First-principles data

| Compound | Symmetry | Method | Result |
|---|---|---|---|
| CrSe2O6 | P2_1/c, no. 14 | r2SCAN+U | nearest neighbours (Se–O) 1.71 Å; nearest neighbours (Cr–O) 1.89 Å |
| NpTl3Sb2Te6 | C2/m, no. 12 | r2SCAN+rVV10 | nearest neighbours (Sb–Te) 3.07 Å; nearest neighbours (Np–Te) 3.14 Å; nearest neighbours (Tl–Te) 3.38 Å |
| PdNi15Co4 | P4/mmm, no. 123 | DFT (r2SCAN) | nearest neighbours (Co–Ni) 2.43 Å; nearest neighbours (Ni–Ni) 2.44 Å; nearest neighbours (Ni–Pd) 2.51 Å |
| TiCs2I4 | Fmmm, no. 69 | r2SCAN+U+rVV10 | nearest neighbours (Ti–I) 2.91 Å; nearest neighbours (Cs–I) 3.79 Å |
| SnRhBa | C2/m, no. 12 | DFT (r2SCAN) | nearest neighbours (Rh–Sn) 2.63 Å; nearest neighbours (Ba–Rh) 2.96 Å |
| VLi6At8 | Fm-3m, no. 225 | r2SCAN+rVV10 | nearest neighbours (V–At) 2.98 Å; nearest neighbours (Li–At) 3.06 Å |
| AuTlCl4 | C2/c, no. 15 | r2SCAN+rVV10 | nearest neighbours (Au–Cl) 2.29 Å; nearest neighbours (Tl–Cl) 3.29 Å |
| WBaO4-II | - | DFT (r2SCAN) | nearest neighbours (W–O) 1.76 Å; nearest neighbours (Ba–O) 2.57 Å |
| Sn2CuTi6 | P-62m, no. 189 | DFT (r2SCAN) | nearest neighbours (Ti–Cu) 2.50 Å; nearest neighbours (Ti–Sn) 2.84 Å |
| CaHF3 | Cmce, no. 64 | DFT (r2SCAN) | nearest neighbours (H–F) 1.14 Å; nearest neighbours (Ca–F) 2.26 Å |
| Cd2Ba5Sb4O2 | C2/m, no. 12 | r2SCAN+rVV10 | nearest neighbours (Ba–O) 2.54 Å; nearest neighbours (Cd–Sb) 2.82 Å |
| TlKF2 | P2_1/m, no. 11 | DFT (r2SCAN) | nearest neighbours (Tl–F) 2.44 Å; nearest neighbours (K–F) 2.66 Å |